First-principles data

tetragonal AgHg2AlSe4 in I-42m
functional: phonons at Γ and the response to a field (r2SCAN+rVV10)
effective polar phonon energy: 12 meV